Calculated properties

| formula | space group | case | measured | method | remark | electronic heat capacity coefficient γ [mJ/(mol K²)] |
|---|---|---|---|---|---|---|
| PdAu2Sn2Sb2 | C2/m, monoclinic | - | - | PBEsol+DMFT | - | 7.476 |
| CoPt4Ni3 | I4/mmm, tetragonal | at 3 GPa | - | PBEsol+DMFT | - | 68.112 |
| VSeCl | C2/m | - | - | PBEsol+DMFT | - | 17.268 |
| TiCo4Pt | F-43m, cubic | -1.5% biaxial strain in the (111) plane | - | PBEsol+DMFT | - | 71.64 |
| CoS | I4/m, tetragonal | - | - | PBEsol+DMFT | - | 5.530 |
| body-centered cubic Mo | - | - | Sommerfeld coefficient = 1.83 mJ/(mol K²) | PBEsol+DMFT | - | 1.518 |
| C15 NbCo2 | - | - | Sommerfeld coefficient = 18.9 mJ/(mol K²) (MgCu2 type) | PBEsol+DMFT | - | 13.896 |
| Hf3Co | Pm-3n, cubic | - | - | PBEsol+DMFT | - | 14.128 |
| Sc3Ru2Co | Cmmm, orthorhombic | - | - | PBEsol+DMFT | - | 10.272 |
| FeSn2 | I4/mcm, tetragonal | - | - | PBEsol+DMFT | not the ground state | 57.93 |
| Ru5Mn3 | I4/mmm, tetragonal | - | - | PBEsol+DMFT | not the ground state | 65.808 |
| marcasite-type RuN2 | - | - | - | PBEsol+DMFT | - | 3.942 |
| VW3S3Se5 | P3m1, trigonal | - | - | PBEsol+DMFT | - | 14.28 |
| ScRhSi | P-62m, hexagonal | - | - | PBEsol+DMFT | - | 2.592 |
| (11-20)-oriented MoCoNi surface | P3m1, trigonal | 5.2 Å film | - | PBEsol+DMFT | - | 20.898 |
| Nb2AlC MAX phase | P63/mmc | - | Sommerfeld coefficient = 6 mJ/(mol K²) (MAX phase, low-temperature heat capacity) | PBEsol+DMFT | - | 4.372 |
| Cu3Au-type PtNi3 | - | - | - | PBEsol+DMFT | - | 41.40 |
| ZrTi2Zn3 | P4/mmm, tetragonal | - | - | PBEsol+DMFT | - | 3.780 |
| VPtS2Se2 | P3m1, trigonal | - | - | PBEsol+DMFT | - | 34.104 |
| Sc2CoIn8 | P4/mmm, tetragonal | - | - | PBEsol+DMFT | - | 14.05 |
| TaVC2 | Pmmn | - | - | PBEsol+DMFT | - | 5.204 |
| YMn2Ga2C | P4/mmm, tetragonal | - | - | PBEsol+DMFT | - | 51.210 |
| Cu3PtNi2 | P3m1, trigonal | - | - | PBEsol+DMFT | - | 36.252 |
| TiSe2 | P42/mnm | - | - | PBEsol+DMFT | - | 0.567 |